Task: estimate the r2SCAN+rVV10 result for the tetragonal ZnSiAs₂ (100)/tetragonal AlInP₂ (001) [zincblende (100)] interface, fit 4.
Answer: min. cross-interface atomic distance 2.34 Å and interfacial dipole shift -0.37 eV

Task: estimate the r2SCAN+rVV10 result for the hexagonal Hf (10-11)/tetragonal SnO₂ (101) interface.
Answer: smallest cross-interface atomic separation 1.99 Å and interface dipole potential step ΔV -1.34 eV

Task: estimate the r2SCAN+rVV10 result for the hexagonal YGa₂ (11-20)/orthorhombic SrCaSi (001) interface.
Answer: smallest cross-interface atomic separation 2.48 Å and interface dipole potential step ΔV 1.86 eV

Q: What does r2SCAN+rVV10 give for the orthorhombic HfGe₂ (001)/orthorhombic SrNb₆O₁₆ (010) interface?
A: The smallest cross-interface atomic separation is 1.99 Å and the interface dipole potential step ΔV is -0.945 eV.

Task: estimate the r2SCAN+rVV10 result for the cubic YH₂ (111)/rhombohedral Bi₂Se₃ (0001) interface.
Answer: smallest cross-interface atomic separation 2.77 Å and interface dipole potential step ΔV -1.71 eV

Q: What does r2SCAN+rVV10 give for the tetragonal NbAs (101)/cubic HfO₂ (111) interface?
A: The smallest cross-interface atomic separation is 2.07 Å and the interface dipole potential step ΔV is 0.33 eV.

Task: estimate the r2SCAN+rVV10 result for the cubic TmTl (100)/tetragonal Ba₂PbO₄ (001) interface.
Answer: smallest cross-interface atomic separation 2.07 Å and interface dipole potential step ΔV 1.32 eV

Task: estimate the r2SCAN+rVV10 result for Fm-3m Cu(110) on Fm-3m SrS(100), fit 2.
Answer: smallest cross-interface atomic separation 2.41 Å and interface dipole potential step ΔV 2.05 eV

Task: estimate the r2SCAN+rVV10 result for the tetragonal Nb₄N₅ (001)/cubic GeTe (100) interface.
Answer: smallest cross-interface atomic separation 2.96 Å and interface dipole potential step ΔV -0.994 eV

Q: What does r2SCAN+rVV10 give for the trigonal GeO₂ (10-11)/rhombohedral KBiS₂ (11-20) interface?
A: The smallest cross-interface atomic separation is 1.69 Å.

Task: estimate the r2SCAN+rVV10 result for the hexagonal Ta₂GaC (0001)/trigonal Hf₂N₂S (0001) interface.
Answer: smallest cross-interface atomic separation 2.10 Å and interface dipole potential step ΔV 0.978 eV

Q: What does r2SCAN+rVV10 give for P6422 TaSi2(0001) on R-3m BaTiF6(11-20)?
A: The smallest cross-interface atomic separation is 2.10 Å and the interface dipole potential step ΔV is -0.27 eV.

Task: estimate the r2SCAN+rVV10 result for the rhombohedral NiS (10-11)/cubic Li₂Se (111) interface.
Answer: smallest cross-interface atomic separation 2.29 Å and interface dipole potential step ΔV 1.37 eV

Q: What does r2SCAN+rVV10 give for the cubic Al (111)/rhombohedral MgTiO₃ (01-12) interface, fit 3?
A: The smallest cross-interface atomic separation is 1.83 Å and the interface dipole potential step ΔV is 0.830 eV.

Task: estimate the r2SCAN+rVV10 result for Fm-3m CoSi2(110) on I41/a SrZnF4(001).
Answer: smallest cross-interface atomic separation 1.69 Å and interface dipole potential step ΔV 0.324 eV

Task: estimate the r2SCAN+rVV10 result for the hexagonal HfB₂ (0001)/cubic Cs₂GeF₆ (111) interface.
Answer: smallest cross-interface atomic separation 1.98 Å and interface dipole potential step ΔV 3.15 eV

Task: estimate the r2SCAN+rVV10 result for I4/mcm W2B(101) on I-42m Cu2HgSiTe4(110).
Answer: smallest cross-interface atomic separation 2.01 Å and interface dipole potential step ΔV -0.41 eV

Q: What does r2SCAN+rVV10 give for the hexagonal MoC (11-20)/rhombohedral La₄Ti₃O₁₂ (0001) interface?
A: The smallest cross-interface atomic separation is 2.11 Å and the interface dipole potential step ΔV is 2.13 eV.

Q: What does r2SCAN+rVV10 give for Fm-3m ZrC(100) on Fm-3m LaP(100)?
A: The smallest cross-interface atomic separation is 2.79 Å and the interface dipole potential step ΔV is 0.49 eV.

Q: What does r2SCAN+rVV10 give for the hexagonal Mo₂GaC (10-10)/hexagonal ScAl₃C₃ (0001) interface?
A: The smallest cross-interface atomic separation is 2.04 Å and the interface dipole potential step ΔV is 2.08 eV.

Task: estimate the r2SCAN+rVV10 result for the orthorhombic Pd₃B (010)/rhombohedral GeSb₂Te₄ (0001) interface.
Answer: smallest cross-interface atomic separation 2.63 Å and interface dipole potential step ΔV -0.0692 eV

Q: What does r2SCAN+rVV10 give for the orthorhombic Ir₃Si₄ (100)/cubic MgO (100) interface?
A: The smallest cross-interface atomic separation is 1.81 Å and the interface dipole potential step ΔV is 2.93 eV.

Q: What does r2SCAN+rVV10 give for the TiSi₂ (111) [Fddd]/tetragonal HfGeO₄ (103) interface?
A: The smallest cross-interface atomic separation is 1.71 Å and the interface dipole potential step ΔV is 0.07 eV.

Task: estimate the r2SCAN+rVV10 result for Cmcm BaPd(010) on P-4m2 AlInP2(100) [zincblende (110)].
Answer: smallest cross-interface atomic separation 2.33 Å and interface dipole potential step ΔV -2.64 eV